Calculated properties

Crystal & Space group & Functional & Result \\
\hline
α-Mg4B2S6O25 & - & DFT (r2SCAN) & unsigned quadrupole coupling constant (QCC) of S 4.13 MHz; frequency of the uppermost S NQR line 2.16 MHz \\
trigonal SrBiTeO6 & No. 163 & DFT (r2SCAN) & unsigned quadrupole coupling constant (QCC) of O 6.40 MHz; frequency of the uppermost O NQR line 1.75 MHz \\
Mg2Cu3Ge & R-3m & DFT (r2SCAN) & unsigned quadrupole coupling constant (QCC) of Cu 20.0 MHz; frequency of the uppermost Cu NQR line 10.7 MHz; main component Vzz of the EFG tensor at Ge -2.85 ×10²¹ V/m²; asymmetry parameter of the electric field gradient at Ge 0.00; unsigned quadrupole coupling constant (QCC) of Ge 13.5 MHz; frequency of the uppermost Ge NQR line 2.25 MHz \\
monoclinic Na2LiPdF6 & No. 14 & DFT (r2SCAN) & unsigned quadrupole coupling constant (QCC) of Li 0.172 MHz; frequency of the uppermost Li NQR line 0.088 MHz \\
tetragonal SrCu4Zn4 & No. 87 & DFT (r2SCAN) & unsigned quadrupole coupling constant (QCC) of Cu 13.1 MHz; frequency of the uppermost Cu NQR line 6.65 MHz; main component Vzz of the EFG tensor at Zn 8.32 ×10²¹ V/m²; asymmetry parameter of the electric field gradient at Zn 0.08; unsigned quadrupole coupling constant (QCC) of Zn 24.5 MHz; frequency of the uppermost Zn NQR line 7.35 MHz \\
Na2LaTcN4 & Pmn21 & DFT (r2SCAN) & unsigned quadrupole coupling constant (QCC) of La 27.0 MHz; frequency of the uppermost La NQR line 5.48 MHz; main component Vzz of the EFG tensor at Tc 6.21 ×10²¹ V/m²; asymmetry parameter of the electric field gradient at Tc 0.63; unsigned quadrupole coupling constant (QCC) of Tc 19.4 MHz; frequency of the uppermost Tc NQR line 3.12 MHz \\
Ca2PdAl3 & R-3m & DFT (r2SCAN) & unsigned quadrupole coupling constant (QCC) of Pd 2.61 MHz; frequency of the uppermost Pd NQR line 0.783 MHz; main component Vzz of the EFG tensor at Al 0.83 ×10²¹ V/m²; asymmetry parameter of the electric field gradient at Al 0.99; unsigned quadrupole coupling constant (QCC) of Al 2.96 MHz; frequency of the uppermost Al NQR line 0.784 MHz \\
monoclinic Zr2Rh3Zn2 & No. 12 & DFT (r2SCAN) & unsigned quadrupole coupling constant (QCC) of Zn 16.8 MHz; frequency of the uppermost Zn NQR line 4.83 MHz \\
CrMn5Co2 & I4/mmm & DFT (r2SCAN) & unsigned quadrupole coupling constant (QCC) of Co 17.8 MHz; frequency of the uppermost Co NQR line 3.70 MHz \\
tetragonal BaGaAsF & No. 129 & DFT (r2SCAN) & unsigned quadrupole coupling constant (QCC) of Ga 6.47 MHz; frequency of the uppermost Ga NQR line 3.23 MHz; main component Vzz of the EFG tensor at As -10.6 ×10²¹ V/m²; asymmetry parameter of the electric field gradient at As 0.00; unsigned quadrupole coupling constant (QCC) of As 80.0 MHz; frequency of the uppermost As NQR line 40.0 MHz \\
tetragonal Ti2Ni2In & No. 136 & DFT (r2SCAN) & unsigned quadrupole coupling constant (QCC) of In 226 MHz; frequency of the uppermost In NQR line 37.6 MHz \\
rhombohedral NaLi6TaO6 & No. 166 & DFT (r2SCAN) & unsigned quadrupole coupling constant (QCC) of Li 0.212 MHz; frequency of the uppermost Li NQR line 0.107 MHz; main component Vzz of the EFG tensor at Ta 14.1 ×10²¹ V/m²; asymmetry parameter of the electric field gradient at Ta 0.00; unsigned quadrupole coupling constant (QCC) of Ta 1078 MHz; frequency of the uppermost Ta NQR line 231 MHz \\
cubic NaBaFeH6 & No. 216 & DFT (r2SCAN) & unsigned quadrupole coupling constant (QCC) of Ba 8.02 MHz; frequency of the uppermost Ba NQR line 4.01 MHz; main component Vzz of the EFG tensor at Fe -16.5 ×10²¹ V/m²; asymmetry parameter of the electric field gradient at Fe 0.00; main component Vzz of the EFG tensor at H 0.88 ×10²¹ V/m²; asymmetry parameter of the electric field gradient at H 0.29 \\
tetragonal GdURu2 & No. 123 & DFT (r2SCAN) & unsigned quadrupole coupling constant (QCC) of Ru 10.0 MHz; frequency of the uppermost Ru NQR line 3.00 MHz \\
orthorhombic CsAlH4 & - & DFT (r2SCAN) & unsigned quadrupole coupling constant (QCC) of Al 1.80 MHz; frequency of the uppermost Al NQR line 0.531 MHz \\
monoclinic Rb2SrCd2O4 & No. 12 & DFT (r2SCAN) & unsigned quadrupole coupling constant (QCC) of Sr 46.2 MHz; frequency of the uppermost Sr NQR line 7.64 MHz; main component Vzz of the EFG tensor at Cd -20.7 ×10²¹ V/m²; asymmetry parameter of the electric field gradient at Cd 0.39 \\